Calculated properties

Calculations on RbCs$_{2}$NbO$_{4}$ [I$\bar{4}$2m, No. 121] with DFT (PBEsol) yield a lowest optical phonon frequency at Γ (imaginary shown as negative) of 39.24 cm-1, an ε$_{∞}$ (isotropic average) of 2.853, a mean long-wavelength refractive index of 1.689 and a n$_{e}$ − n$_{o}$ of 0.043.
With MACE-MPA-0 (machine-learned potential), we obtain for Ca$_{5}$VO$_{6}$ [C2/m, No. 12] (remark: not the ground state) a lowest optical phonon frequency at Γ (imaginary shown as negative) of 177.8 cm-1.
With DFT (r2SCAN), we obtain for M'-YTaO4 [P2/c] (+1.5% shear strain between [010] and [100]) a lowest optical phonon frequency at Γ (imaginary shown as negative) of 119.3 cm-1.
With DFT (r2SCAN), we obtain for Cs2H2FCl3 [Fmm2] a lowest optical phonon frequency at Γ (imaginary shown as negative) of 19.35 cm-1.
Calculations on In2AlGaB2N6 [P1] with DFT (r2SCAN) yield a lowest optical phonon frequency at Γ (imaginary shown as negative) of 118.5 cm-1.
With DFT (r2SCAN), we obtain for Hf2MoAg [P4/mmm] a lowest optical phonon frequency at Γ (imaginary shown as negative) of 79.12 cm-1.
With DFT (r2SCAN), we obtain for Sr$_{2}$PtH$_{4}$ [I4/mmm, No. 139] (+2% biaxial strain in the (001) plane, other dimensions held) a lowest optical phonon frequency at Γ (imaginary shown as negative) of 76.47 cm-1.
Calculations on Ca$_{2}$NiPd [Fm$\bar{3}$m, No. 225] with DFT (r2SCAN) yield a lowest optical phonon frequency at Γ (imaginary shown as negative) of 80.85 cm-1.
Calculations on CuScO2 [Pna21] with MACE-MPA-0 (machine-learned potential) yield a lowest optical phonon frequency at Γ (imaginary shown as negative) of 19.99 cm-1.
With DFT (PBEsol), we obtain for AuAlS$_{2}$ [P2/c, No. 13] a lowest optical phonon frequency at Γ (imaginary shown as negative) of 47.33 cm-1.
Calculations on α-bismuth sesquioxide [P2$_{1}$/c, No. 14] (at 15 GPa) with DFT (PBEsol) yield a lowest optical phonon frequency at Γ (imaginary shown as negative) of 42.57 cm-1, an ε$_{∞}$ (isotropic average) of 7.739 and a mean long-wavelength refractive index of 2.782. As measured, Bi2O3 (monoclinic, P21/c) at ambient pressure has a refractive index of 2.45 (at 589 nm, only one index listed).
Calculations on ZrAl$_{2}$Ga [I4/mmm, No. 139] with DFT (LDA) yield a lowest optical phonon frequency at Γ (imaginary shown as negative) of 67.06 cm-1.
Calculations on LaHfCu$_{2}$ [P4/mmm, No. 123] with PET-OMat-S (machine-learned potential) yield a lowest optical phonon frequency at Γ (imaginary shown as negative) of 61.12 cm-1.
Calculations on HfPt [Pmma, No. 51] with DFT (r2SCAN) yield a lowest optical phonon frequency at Γ (imaginary shown as negative) of 23.40 cm-1.
With DFT (PBEsol), we obtain for Cd5SSeTe3 [R3m] (-0.8% uniaxial strain along [0001]) a lowest optical phonon frequency at Γ (imaginary shown as negative) of 20.50 cm-1.
With DFT (PBEsol), we obtain for K$_{2}$CaCl$_{4}$ [C2/m, No. 12] a lowest optical phonon frequency at Γ (imaginary shown as negative) of 69.89 cm-1, an ε$_{∞}$ (isotropic average) of 2.632 and a mean long-wavelength refractive index of 1.623.
Calculations on BaSrSn [F$\bar{4}$3m, No. 216] with PET-OMat-S (machine-learned potential) yield a lowest optical phonon frequency at Γ (imaginary shown as negative) of 90.30 cm-1.
Calculations on Y$_{4}$InAl [P$\bar{6}$m2, No. 187] (on the lattice of Sc4InAl) with DFT (PBEsol) yield a lowest optical phonon frequency at Γ (imaginary shown as negative) of 62.87 cm-1.
Calculations on MgTl2SiSe4 [I-42m] with DFT (PBEsol) yield a lowest optical phonon frequency at Γ (imaginary shown as negative) of 22.66 cm-1.
With Stillinger-Weber (force field), we obtain for Hg$_{3}$ZnS$_{4}$ [I$\bar{4}$2m, No. 121] a lowest optical phonon frequency at Γ (imaginary shown as negative) of 79.26 cm-1.
With DFT (PBEsol), we obtain for Ca4Au [Pm-3m] a lowest optical phonon frequency at Γ (imaginary shown as negative) of 44.04 cm-1.
With rVV10, we obtain for Cd$_{3}$Zn$_{3}$Te$_{5}$Se [Cm, No. 8] a lowest optical phonon frequency at Γ (imaginary shown as negative) of 31.36 cm-1.
With DFT (PBEsol), we obtain for barium trisulfide (BaS$_{3}$) [Aea2, No. 41] (+2.4% uniaxial strain along [010]) a lowest optical phonon frequency at Γ (imaginary shown as negative) of 47.03 cm-1.
With PET-OMAD-S (machine-learned potential), we obtain for SrNiF$_{6}$ [R$\bar{3}$m, No. 166] (at 12 GPa) a lowest optical phonon frequency at Γ (imaginary shown as negative) of -91.46 cm-1.
Calculations on TeAsBr [P3m1, No. 156] (on the lattice of TeAsCl) with DFT (LDA) yield a lowest optical phonon frequency at Γ (imaginary shown as negative) of 95.30 cm-1.
Calculations on AuGaSTe [I212121] (on the lattice of AgGaSTe) with PET-OMAD-S (machine-learned potential) yield a lowest optical phonon frequency at Γ (imaginary shown as negative) of -31.29 cm-1.
Calculations on Au$_{3}$VSe$_{4}$ [P$\bar{4}$3m, No. 215] (+1.5% biaxial strain in the (110) plane, other dimensions held) with DFT (PBEsol) yield a lowest optical phonon frequency at Γ (imaginary shown as negative) of 33.25 cm-1.
With DFT (PBEsol), we obtain for SrSc2O4 [Ama2] a lowest optical phonon frequency at Γ (imaginary shown as negative) of -51.90 cm-1, an ε$_{∞}$ (isotropic average) of 3.521 and a mean long-wavelength refractive index of 1.876.
Calculations on In$_{3}$Ga$_{4}$P$_{7}$ [R3m, No. 160] with DFT (r2SCAN) yield a lowest optical phonon frequency at Γ (imaginary shown as negative) of 37.42 cm-1, a mean κ$_{lat}$ (T = 300 K) of 35.62 W m-1 K-1, a lattice thermal conductivity perpendicular to the c axis at room temperature of 39.85 W m-1 K-1, a c-axis lattice thermal conductivity at room temperature of 27.15 W m-1 K-1 and an average κ$_{L}$ at room temperature (isotopically pure) of 36.61 W m-1 K-1.
Calculations on Ba$_{2}$CuO$_{3}$ [Immm, No. 71] (-0.75% biaxial strain in the (001) plane) with DFT (r2SCAN) yield a lowest optical phonon frequency at Γ (imaginary shown as negative) of 89.88 cm-1.
Calculations on Cd$_{4}$ZnSeTe$_{4}$ [I$\bar{4}$m2, No. 119] (-1.5% biaxial strain in the (001) plane) with DFT (PBEsol) yield a lowest optical phonon frequency at Γ (imaginary shown as negative) of 28.19 cm-1.
Calculations on SnGe$_{2}$Se$_{6}$ [C2/c, No. 15] with DFT (PBEsol) yield a lowest optical phonon frequency at Γ (imaginary shown as negative) of 33.22 cm-1.